DFT results

| crystal | space group | theory | remark | result | measured |
|---|---|---|---|---|---|
| gamma-CuI | F-43m | revPBE | - | mh* (harmonic average over directions) 0.428 m_0 | hole mass = 1.4 m_e (from emission band temperature shift, exciton-electron collision emission) |
| CSiSn | P3m1 | PET-MAD-S 1.6 (machine-learned potential) | without LO-TO splitting | highest phonon wavenumber at q = 0 (without LO–TO splitting) 738 cm-1 | - |